First-principles data

When Ca3AuGa3 (C2/m) is calculated with DFT-r2SCAN, the ε2 at 3 eV excluding the intraband (Drude) term is 6.9 and the ε2 at 5 eV excluding the intraband (Drude) term is 5.9. We ran DFT-r2SCAN on La3Pd4Cu2 (C2/m) and found that its ε2 at 3 eV excluding the intraband (Drude) term is 14 and its ε2 at 5 eV excluding the intraband (Drude) term is 6.4. We ran DFT-r2SCAN on SrAg6Au6 (Immm) and found that its ε2 at 0.5 eV excluding the intraband (Drude) term is 100, its ε2 at 0.75 eV excluding the intraband (Drude) term is 44, its ε2 at 1 eV excluding the intraband (Drude) term is 35, its ε2 at 1.25 eV excluding the intraband (Drude) term is 21, its ε2 at 1.5 eV excluding the intraband (Drude) term is 14 and its ε2 at 2 eV excluding the intraband (Drude) term is 7.0. When Rh3IrZn4 (P4/mmm) is calculated with DFT-r2SCAN, the ε2 at 3 eV excluding the intraband (Drude) term is 12 and the ε2 at 5 eV excluding the intraband (Drude) term is 4.5.